First-principles data

orthorhombic Ca5Mn17Sn8 in Amm2 | PBE (remark: another spin order may be lower) | total spin moment per formula unit 23.49 μB